Computed values

1. Mg4SiS6 (Cc): DFT-HSE06 lattice thermal conductivity along a at 300 K by the Boltzmann equation in HSE06 1.53 W/(m K), lattice thermal conductivity along b at 300 K by the Boltzmann equation in HSE06 1.24 W/(m K), lattice thermal conductivity along c at 300 K by the Boltzmann equation in HSE06 1.33 W/(m K), free path beyond which half of the heat is carried at 300 K by the Boltzmann equation in HSE06 13.2 nm, mean lattice thermal conductivity with one isotope of each element at 300 K by the Boltzmann equation in HSE06 1.37 W/(m K), share of the heat-carrying phonons' scattering that is by four-phonon collisions at 300 K by the Boltzmann equation in HSE06 31.7 %
2. chalcopyrite silver aluminum ditelluride: DFT-HSE06 lattice thermal conductivity along a at 300 K by the Boltzmann equation in HSE06 2.00 W/(m K), lattice thermal conductivity along b at 300 K by the Boltzmann equation in HSE06 2.00 W/(m K), lattice thermal conductivity along c at 300 K by the Boltzmann equation in HSE06 1.87 W/(m K), free path beyond which half of the heat is carried at 300 K by the Boltzmann equation in HSE06 90.0 nm, mean lattice thermal conductivity with one isotope of each element at 300 K by the Boltzmann equation in HSE06 1.97 W/(m K), share of the heat-carrying phonons' scattering that is by four-phonon collisions at 300 K by the Boltzmann equation in HSE06 22.0 %
3. 4H-gallium mononitride (#186): DFT-HSE06 lattice thermal conductivity along a at 300 K by the Boltzmann equation in HSE06 186.25 W/(m K), lattice thermal conductivity along b at 300 K by the Boltzmann equation in HSE06 186.25 W/(m K), lattice thermal conductivity along c at 300 K by the Boltzmann equation in HSE06 163.02 W/(m K), free path beyond which half of the heat is carried at 300 K by the Boltzmann equation in HSE06 281.8 nm, mean lattice thermal conductivity with one isotope of each element at 300 K by the Boltzmann equation in HSE06 245.87 W/(m K), share of the heat-carrying phonons' scattering that is by four-phonon collisions at 300 K by the Boltzmann equation in HSE06 5.1 %; vs expt.: GaN (wurtzite, P63mc): thermal conductivity = 215 W/(m K) (in the basal plane, low defect density, natural isotopes), thermal conductivity = 225 W/(m K) (along c, low defect density, natural isotopes)
4. monazite-type lanthanum orthoarsenate: DFT-HSE06 lattice thermal conductivity along a at 300 K by the Boltzmann equation in HSE06 2.76 W/(m K), lattice thermal conductivity along b at 300 K by the Boltzmann equation in HSE06 2.32 W/(m K), lattice thermal conductivity along c at 300 K by the Boltzmann equation in HSE06 2.53 W/(m K), free path beyond which half of the heat is carried at 300 K by the Boltzmann equation in HSE06 12.1 nm, mean lattice thermal conductivity with one isotope of each element at 300 K by the Boltzmann equation in HSE06 2.45 W/(m K), share of the heat-carrying phonons' scattering that is by four-phonon collisions at 300 K by the Boltzmann equation in HSE06 10.2 %